{"compound": "ScGa7N8", "space_group": "Cm, #8", "system": "Ga monovacancy (V(Ga)), site 4b, x/a = 0.34, y/b = 0.25, z/c = 0.17", "method": "r2SCAN with HSE06 band edges", "remark": "further charges may be stable", "unpaired-spin count for q = +3": 0.00, "unpaired-spin count for q = 0": 3, "unpaired-spin count for q = -1": 2, "unpaired-spin count for q = -2": 1, "unpaired-spin count for q = -3": 0.00}
{"compound": "Mg2CuIn", "space_group": "P63/mmc, #194", "method": "DFT (r2SCAN)", "Drude plasma energy ħΩ_p [eV]": 5.60, "RMS Fermi velocity [×10⁵ m/s]": 9.37, "ρλ [×10⁻¹⁶ Ω m²]": 15.7, "smallest intraband plasma frequency [eV]": 4.47, "Drude plasma energy (maximum over directions) [eV]": 6.09, "ρλ product along the best axis [×10⁻¹⁶ Ω m²]": 14.2}
{"compound": "orthorhombic SmVO3", "method": "PBEsol+DMFT at 600 K", "remark": "4f levels left out", "spectral weight on magnetic ions normalised to the total at the poorer edge of the DMFT energy gap, assigned 0 if there is no gap or a broad band sets it [%]": 84}
{"compound": "ZrTiTe4", "space_group": "P2/m, #10", "method": "r2SCAN+D3(BJ)", "mean interatomic distance between zirconium and its 6 nearest neighbouring atoms [angstrom]": 2.879}